r²SCAN+U and HSE06 predicts that Sc2AlMoO6 [R3] has a static relative permittivity of 14.2.